Simulation summary

compound; space group; theory; result
Ga2N; P6_3mc, hexagonal; HSE12; "conventional cell volume (6 atoms) 73.92 Å³; volume per atom 12.32 Å³"
BaMgCu2; R-3m, rhombohedral; PBEsol; unit-cell volume (hexagonal axes, 12 atoms) 285.9 Å³